Calculated properties

triclinic Ga2 S3 Te1 Zn1 in P1, triclinic by derived from HSE06, and from the study of doping limits (r2SCAN, against HSE06's band edges) => width of the Fermi-level window between the doping limits 0.97 eV